NiRuZnGe [F-43m] | r²SCAN | unit-cell volume: 202.4 Å³ | number of atoms in the cell: 16
TiPtIn [P-62m] | r²SCAN | unit-cell volume: 158.5 Å³ | number of atoms in the cell: 9
NaMgN [P4/nmm] | r²SCAN | unit-cell volume: 81.24 Å³ | number of formula units Z: 2 | volume per atom: 13.54 Å³
NaPb [R-3m] | RPBE | unit-cell volume (hexagonal axes): 187.8 Å³ | number of atoms in the cell: 6
FeInGaAlO6 [P3m1] | r²SCAN+U | unit-cell volume: 106.8 Å³ | number of formula units Z: 1
RbI2Br [Pnma] | r²SCAN+rVV10 | unit-cell volume (Z = 4): 626.1 Å³
Zr2N2O [Cc] | PET-OMAD-S (machine-learned potential) | unit-cell volume: 252.1 Å³ | number of formula units Z: 4
Y2ZnGa [Amm2] | r²SCAN | unit-cell volume: 189.1 Å³ | number of formula units Z: 2 | volume per atom: 23.63 Å³
Sb4SeTe5 [Imm2] | PET-MAD-S 1.6 (machine-learned potential) | unit-cell volume: 624.3 Å³ | number of formula units Z: 2 | volume per atom: 31.21 Å³
HZO [Pc] | MACE-MPA-0 (machine-learned potential) | unit-cell volume (12 atoms): 144.4 Å³ | volume per atom: 12.03 Å³
PbSb2O6 [P-31m] | r²SCAN | unit-cell volume: 132.4 Å³ | number of atoms in the cell: 9 | volume per atom: 14.71 Å³
sodium monouranate [Cmmm] | HSE06 | unit-cell volume (Z = 2): 229.5 Å³
Cr2PdAu6 [C2/m] | r²SCAN | unit-cell volume (Z = 2): 300.2 Å³
zircon-type hafnium silicate | PBEsol | unit-cell volume: 256.6 Å³ | number of formula units Z: 4
Rb3PdC2F [Amm2] | r²SCAN+rVV10 | unit-cell volume (Z = 2): 362.2 Å³ | volume per atom: 25.87 Å³
Na4CuCoS4 [I222] | r²SCAN | unit-cell volume (Z = 2): 396.2 Å³
Sn2CGe [P3m1] | LDA | unit-cell volume (Z = 1): 86.78 Å³
Ga2PN [Pmc2_1] | PET-OMAD-S+D3(BJ) (machine-learned potential) | unit-cell volume (8 atoms): 119.4 Å³ | volume per atom: 14.92 Å³
BaGa2As2O7 [R32] | PBEsol | unit-cell volume (hexagonal axes, Z = 3): 619.1 Å³
Rb2HfO2F2 [I4/mmm] | r²SCAN | unit-cell volume: 243.0 Å³ | number of atoms in the cell: 14
Sc5Zr5Si6 [Amm2] | r²SCAN | unit-cell volume (Z = 2): 613.4 Å³ | volume per atom: 19.17 Å³
Ti4C3N [Pm-3m] | PBEsol | unit-cell volume (Z = 1): 77.90 Å³
CsCdCl2Br [P4/mmm] | HSE06 | unit-cell volume: 156.1 Å³ | number of formula units Z: 1
B1 cesium fluoride | r²SCAN, at 300 K with vibrations | unit-cell volume (Z = 4): 224.3 Å³